First-principles data

According to a test of r²SCAN+U's magnetic order (no splitting calculated), Be2Cu3O5 [Pmmm] (remark: not an altermagnet) has a HSE06 mean altermagnetic band splitting of 0.000 eV.